Computed values

formula & space group & method & result \\
\hline
Sc₄CNS₂ & P3̄m1 & r²SCAN & imaginary part of the interband dielectric function at 3 eV 6.9; imaginary part of the interband dielectric function at 5 eV 7.0 \\
β-ErH2 & Fm-3m & r²SCAN & imaginary part of the interband dielectric function at 0.5 eV 0.00; imaginary part of the interband dielectric function at 0.75 eV 0.00; imaginary part of the interband dielectric function at 1 eV 0.00; imaginary part of the interband dielectric function at 1.25 eV 0.00; imaginary part of the interband dielectric function at 1.5 eV 0.00; imaginary part of the interband dielectric function at 2 eV 0.00 \\
Nb₂FePd & P4/mmm & r²SCAN & imaginary part of the interband dielectric function at 3 eV 18; imaginary part of the interband dielectric function at 5 eV 11 \\
Ca₄RhZn & C2/c & r²SCAN & imaginary part of the interband dielectric function at 3 eV 4.6; imaginary part of the interband dielectric function at 5 eV 3.3 \\
Ba₂Au₃ZnBi₄ & P4̄m2 & r²SCAN+rVV10 & imaginary part of the interband dielectric function at 3 eV 14; imaginary part of the interband dielectric function at 5 eV 6.5 \\
Cu₁₀Ge₃ & P6₃/m & r²SCAN & imaginary part of the interband dielectric function at 0.5 eV 62; imaginary part of the interband dielectric function at 0.75 eV 43; imaginary part of the interband dielectric function at 1 eV 28; imaginary part of the interband dielectric function at 1.25 eV 28; imaginary part of the interband dielectric function at 1.5 eV 34; imaginary part of the interband dielectric function at 2 eV 22 \\
Fe₂IrZn & P4/mmm & r²SCAN & imaginary part of the interband dielectric function at 0.5 eV 39; imaginary part of the interband dielectric function at 0.75 eV 32; imaginary part of the interband dielectric function at 1 eV 34; imaginary part of the interband dielectric function at 1.25 eV 36; imaginary part of the interband dielectric function at 1.5 eV 33; imaginary part of the interband dielectric function at 2 eV 27 \\
Pd3Pb2Se2 & R-3m & r²SCAN & imaginary part of the interband dielectric function at 0.5 eV 43; imaginary part of the interband dielectric function at 0.75 eV 28; imaginary part of the interband dielectric function at 1 eV 24; imaginary part of the interband dielectric function at 1.25 eV 21; imaginary part of the interband dielectric function at 1.5 eV 21; imaginary part of the interband dielectric function at 2 eV 17 \\
LuCuGa₂ & Cmcm & r²SCAN & imaginary part of the interband dielectric function at 3 eV 15; imaginary part of the interband dielectric function at 5 eV 9.2 \\
Sc5SbS4 & Immm & r²SCAN & imaginary part of the interband dielectric function at 0.5 eV 38; imaginary part of the interband dielectric function at 0.75 eV 20; imaginary part of the interband dielectric function at 1 eV 9.7; imaginary part of the interband dielectric function at 1.25 eV 6.5; imaginary part of the interband dielectric function at 1.5 eV 4.5; imaginary part of the interband dielectric function at 2 eV 3.8 \\
Sc₄NS₃ & Cmmm & r²SCAN & imaginary part of the interband dielectric function at 3 eV 3.2; imaginary part of the interband dielectric function at 5 eV 7.7 \\
ScNi₄Ga₈ & I4/mmm & r²SCAN & imaginary part of the interband dielectric function at 3 eV 16; imaginary part of the interband dielectric function at 5 eV 13 \\
V6CoAu & Pm-3 & r²SCAN & imaginary part of the interband dielectric function at 3 eV 17; imaginary part of the interband dielectric function at 5 eV 8.2 \\
Ba₂Pd₄GeAs₃ & P4̄m2 & r²SCAN & imaginary part of the interband dielectric function at 0.5 eV 82; imaginary part of the interband dielectric function at 0.75 eV 33; imaginary part of the interband dielectric function at 1 eV 26; imaginary part of the interband dielectric function at 1.25 eV 21; imaginary part of the interband dielectric function at 1.5 eV 15; imaginary part of the interband dielectric function at 2 eV 8.4 \\
RhPt₂Zn₆ & C2/m & r²SCAN & imaginary part of the interband dielectric function at 3 eV 12; imaginary part of the interband dielectric function at 5 eV 8.5 \\
MgInGa₆ & Pmm2 & r²SCAN & imaginary part of the interband dielectric function at 0.5 eV 163; imaginary part of the interband dielectric function at 0.75 eV 134; imaginary part of the interband dielectric function at 1 eV 95; imaginary part of the interband dielectric function at 1.25 eV 60; imaginary part of the interband dielectric function at 1.5 eV 47; imaginary part of the interband dielectric function at 2 eV 29 \\
CuAuZn & I4mm & r²SCAN & imaginary part of the interband dielectric function at 3 eV 6.2; imaginary part of the interband dielectric function at 5 eV 5.0 \\
CaYIn₄O₈ & R3m & r²SCAN & imaginary part of the interband dielectric function at 0.5 eV 0.00; imaginary part of the interband dielectric function at 0.75 eV 0.00; imaginary part of the interband dielectric function at 1 eV 0.03; imaginary part of the interband dielectric function at 1.25 eV 0.38; imaginary part of the interband dielectric function at 1.5 eV 3.5; imaginary part of the interband dielectric function at 2 eV 1.1 \\
La₂PdPt₄Zn₃ & P4̄m2 & r²SCAN & imaginary part of the interband dielectric function at 0.5 eV 56; imaginary part of the interband dielectric function at 0.75 eV 53; imaginary part of the interband dielectric function at 1 eV 42; imaginary part of the interband dielectric function at 1.25 eV 29; imaginary part of the interband dielectric function at 1.5 eV 24; imaginary part of the interband dielectric function at 2 eV 17 \\
Ba₂HfAs₃ & Cmcm & r²SCAN+rVV10 & imaginary part of the interband dielectric function at 3 eV 8.9; imaginary part of the interband dielectric function at 5 eV 8.5 \\
LaCuAuIn & F4̄3m & r²SCAN & imaginary part of the interband dielectric function at 3 eV 7.4; imaginary part of the interband dielectric function at 5 eV 7.3 \\
BaNi4Bi12 & Im-3 & r²SCAN+rVV10 & imaginary part of the interband dielectric function at 3 eV 17; imaginary part of the interband dielectric function at 5 eV 5.1 \\
Hf₃NiAl₃Ge₂ & P6̄2m & r²SCAN & imaginary part of the interband dielectric function at 3 eV 18; imaginary part of the interband dielectric function at 5 eV 12 \\
CaIrGa₃Al & Pmma & r²SCAN & imaginary part of the interband dielectric function at 3 eV 19; imaginary part of the interband dielectric function at 5 eV 7.6 \\